r²SCAN+rVV10 shifted to the HSE06 gap run on monoclinic C15H13BrO3S (P2_1, No. 4) finished: calculated optical absorption onset relative to E_g = 0.00 eV, energy at which direct absorption first reaches 10 per micrometre = 2.54 eV, α at 589 nm (direct transitions only) = 0.00 per μm, maximum theoretical PV efficiency for a 0.5-micrometer-thick absorber (direct absorption only) = 9.0 %
r²SCAN shifted to the HSE06 gap run on PbFCl-type yttrium fluorosulfide finished: calculated optical absorption onset relative to E_g = 0.41 eV, energy at which direct absorption first reaches 10 per micrometre = 4.11 eV, α at 589 nm (direct transitions only) = 0.00 per μm, maximum theoretical PV efficiency for a 0.5-micrometer-thick absorber (direct absorption only) = 8.8 %
r²SCAN+rVV10 shifted to the HSE06 gap run on monoclinic CsCrGeTe3 (P2_1/m, No. 11) finished: calculated optical absorption onset relative to E_g = 0.13 eV, energy at which direct absorption first reaches 10 per micrometre = 1.53 eV, α at 589 nm (direct transitions only) = 21 per μm, maximum theoretical PV efficiency for a 0.5-micrometer-thick absorber (direct absorption only) = 26.7 %
r²SCAN+U+rVV10 shifted to the HSE06 gap run on monoclinic LiCrBr4 (lithium chromium bromide) (P2/m, No. 10) finished: calculated optical absorption onset relative to E_g = 0.37 eV, energy at which direct absorption first reaches 10 per micrometre = 2.97 eV, α at 589 nm (direct transitions only) = 0.00 per μm, maximum theoretical PV efficiency for a 0.5-micrometer-thick absorber (direct absorption only) = 5.5 %
r²SCAN+rVV10 shifted to the HSE06 gap run on tetragonal Ba4SbSe2Br (I4/mmm, No. 139) finished: calculated optical absorption onset relative to E_g = 0.10 eV, energy at which direct absorption first reaches 10 per micrometre = 2.44 eV, α at 589 nm (direct transitions only) = 8.4 per μm, maximum theoretical PV efficiency for a 0.5-micrometer-thick absorber (direct absorption only) = 29.6 %
r²SCAN shifted to the HSE06 gap run on tetragonal Ba2HoCu3O6 (barium holmium copper oxide) (P4/mmm, No. 123) (remark: 4f levels left out) finished: calculated optical absorption onset relative to E_g = 0.66 eV, energy at which direct absorption first reaches 10 per micrometre = 3.71 eV, α at 589 nm (direct transitions only) = 0.00 per μm, maximum theoretical PV efficiency for a 0.5-micrometer-thick absorber (direct absorption only) = 2.6 %
r²SCAN+U shifted to the HSE06 gap run on orthorhombic Ni3Cr2O8 (nickel chromium oxide) (C222_1, No. 20) finished: calculated optical absorption onset relative to E_g = 0.21 eV, energy at which direct absorption first reaches 10 per micrometre = 1.98 eV, α at 589 nm (direct transitions only) = 14 per μm, maximum theoretical PV efficiency for a 0.5-micrometer-thick absorber (direct absorption only) = 17.9 %
r²SCAN+rVV10 shifted to the HSE06 gap run on monoclinic TeSe2 (P2_1/c, No. 14) finished: calculated optical absorption onset relative to E_g = 0.25 eV, energy at which direct absorption first reaches 10 per micrometre = 1.86 eV, α at 589 nm (direct transitions only) = 18 per μm, maximum theoretical PV efficiency for a 0.5-micrometer-thick absorber (direct absorption only) = 25.9 %
r²SCAN shifted to the HSE06 gap run on monoclinic Zn2Ge2AsP3 (C2, No. 5) finished: calculated optical absorption onset relative to E_g = 0.27 eV, energy at which direct absorption first reaches 10 per micrometre = 2.62 eV, α at 589 nm (direct transitions only) = 1.4 per μm, maximum theoretical PV efficiency for a 0.5-micrometer-thick absorber (direct absorption only) = 18.3 %
r²SCAN+rVV10 shifted to the HSE06 gap run on triclinic C12H9BrN4O (P-1, No. 2) finished: calculated optical absorption onset relative to E_g = 0.05 eV, energy at which direct absorption first reaches 10 per micrometre = 3.19 eV, α at 589 nm (direct transitions only) = 0.00 per μm, maximum theoretical PV efficiency for a 0.5-micrometer-thick absorber (direct absorption only) = 3.1 %
r²SCAN+rVV10 shifted to the HSE06 gap run on RhPS4 (P-1) finished: calculated optical absorption onset relative to E_g = 0.14 eV, energy at which direct absorption first reaches 10 per micrometre = 2.59 eV, α at 589 nm (direct transitions only) = 0.00 per μm, maximum theoretical PV efficiency for a 0.5-micrometer-thick absorber (direct absorption only) = 16.2 %
r²SCAN shifted to the HSE06 gap run on monoclinic Rb2Cd2O3 (rubidium cadmium oxide) (P2_1/c, No. 14) finished: calculated optical absorption onset relative to E_g = 0.05 eV, energy at which direct absorption first reaches 10 per micrometre = 2.80 eV, α at 589 nm (direct transitions only) = 3.0 per μm, maximum theoretical PV efficiency for a 0.5-micrometer-thick absorber (direct absorption only) = 22.3 %
r²SCAN+rVV10 shifted to the HSE06 gap run on triclinic YAsS4 (P-1, No. 2) finished: calculated optical absorption onset relative to E_g = 0.36 eV, energy at which direct absorption first reaches 10 per micrometre = 3.45 eV, α at 589 nm (direct transitions only) = 0.00 per μm, maximum theoretical PV efficiency for a 0.5-micrometer-thick absorber (direct absorption only) = 9.1 %
r²SCAN+rVV10 shifted to the HSE06 gap run on rhombohedral Tl4Ce3YS8 (thallium cerium yttrium sulfide) (R-3m, No. 166) finished: calculated optical absorption onset relative to E_g = 0.14 eV, energy at which direct absorption first reaches 10 per micrometre = 4.77 eV, α at 589 nm (direct transitions only) = 0.00 per μm, maximum theoretical PV efficiency for a 0.5-micrometer-thick absorber (direct absorption only) = 10.1 %
r²SCAN shifted to the HSE06 gap run on Ag3P2O7 (Imma) finished: calculated optical absorption onset relative to E_g = 0.00 eV, energy at which direct absorption first reaches 10 per micrometre = 1.57 eV, α at 589 nm (direct transitions only) = 30 per μm, maximum theoretical PV efficiency for a 0.5-micrometer-thick absorber (direct absorption only) = 32.9 %
r²SCAN+rVV10 shifted to the HSE06 gap run on Sr2CaAs2 (P-3m1) finished: calculated optical absorption onset relative to E_g = 0.64 eV, energy at which direct absorption first reaches 10 per micrometre = 1.99 eV, α at 589 nm (direct transitions only) = 16 per μm, maximum theoretical PV efficiency for a 0.5-micrometer-thick absorber (direct absorption only) = 20.5 %
r²SCAN+rVV10 shifted to the HSE06 gap run on Cs2Bi2US6 (C2/m) finished: calculated optical absorption onset relative to E_g = 0.48 eV, energy at which direct absorption first reaches 10 per micrometre = 4.52 eV, α at 589 nm (direct transitions only) = 0.00 per μm, maximum theoretical PV efficiency for a 0.5-micrometer-thick absorber (direct absorption only) = 2.8 %
r²SCAN shifted to the HSE06 gap run on orthorhombic CoGeOSe (Pca2_1, No. 29) finished: calculated optical absorption onset relative to E_g = 0.17 eV, energy at which direct absorption first reaches 10 per micrometre = 2.54 eV, α at 589 nm (direct transitions only) = 0.61 per μm, maximum theoretical PV efficiency for a 0.5-micrometer-thick absorber (direct absorption only) = 18.7 %
r²SCAN+U shifted to the HSE06 gap run on rhombohedral Ni2MnGeO6 (R3, No. 146) finished: calculated optical absorption onset relative to E_g = 0.83 eV, energy at which direct absorption first reaches 10 per micrometre = 2.98 eV, α at 589 nm (direct transitions only) = 0.00 per μm, maximum theoretical PV efficiency for a 0.5-micrometer-thick absorber (direct absorption only) = 4.6 %
r²SCAN+rVV10 shifted to the HSE06 gap run on monoclinic Ga2UBr8 (gallium uranium bromide) (C2/m, No. 12) finished: calculated optical absorption onset relative to E_g = 0.65 eV, energy at which direct absorption first reaches 10 per micrometre = 4.04 eV, α at 589 nm (direct transitions only) = 0.00 per μm, maximum theoretical PV efficiency for a 0.5-micrometer-thick absorber (direct absorption only) = 3.7 %
r²SCAN+rVV10 shifted to the HSE06 gap run on Ca3InSb3 (Pnma) finished: calculated optical absorption onset relative to E_g = 0.59 eV, energy at which direct absorption first reaches 10 per micrometre = 1.84 eV, α at 589 nm (direct transitions only) = 20 per μm, maximum theoretical PV efficiency for a 0.5-micrometer-thick absorber (direct absorption only) = 12.6 %
r²SCAN+rVV10 shifted to the HSE06 gap run on trigonal CrTeCl (P3m1, No. 156) finished: calculated optical absorption onset relative to E_g = 1.23 eV, energy at which direct absorption first reaches 10 per micrometre = 2.32 eV, α at 589 nm (direct transitions only) = 0.028 per μm, maximum theoretical PV efficiency for a 0.5-micrometer-thick absorber (direct absorption only) = 6.5 %
r²SCAN shifted to the HSE06 gap run on orthorhombic Cm2WN4 (Fddd, No. 70) finished: calculated optical absorption onset relative to E_g = 0.42 eV, energy at which direct absorption first reaches 10 per micrometre = 3.36 eV, α at 589 nm (direct transitions only) = 0.070 per μm, maximum theoretical PV efficiency for a 0.5-micrometer-thick absorber (direct absorption only) = 13.0 %
r²SCAN+rVV10 shifted to the HSE06 gap run on monoclinic C12H8B2I2 (C2/m, No. 12) finished: calculated optical absorption onset relative to E_g = 0.12 eV, energy at which direct absorption first reaches 10 per micrometre = 2.67 eV, α at 589 nm (direct transitions only) = 0.00 per μm, maximum theoretical PV efficiency for a 0.5-micrometer-thick absorber (direct absorption only) = 12.1 %